DFT results

## Ba6PSe2Cl3 [C2/m, No. 12]
r²SCAN+rVV10 results
average interband contribution to Im(ε) in the 800–2500 nm range: 0.22

## InHf2Sb3 [P-4m2, No. 115]
r²SCAN results
average interband contribution to Im(ε) in the 800–2500 nm range: 22

## V6BC3 [P21/m, No. 11]
r²SCAN results
average interband contribution to Im(ε) in the 800–2500 nm range: 43

## CuBaS3 [P21, No. 4]
r²SCAN+rVV10 results
average interband contribution to Im(ε) in the 800–2500 nm range: 6.4

## ReThI [R-3m, No. 166]
r²SCAN+rVV10 results
average interband contribution to Im(ε) in the 800–2500 nm range: 10

## InCoLa2 [P4/mmm, No. 123]
r²SCAN results
average interband contribution to Im(ε) in the 800–2500 nm range: 28

## NaCl-type YSe
r²SCAN results
average interband contribution to Im(ε) in the 800–2500 nm range: 2.0

## Pd4La3As4 [Immm, No. 71]
r²SCAN results
average interband contribution to Im(ε) in the 800–2500 nm range: 24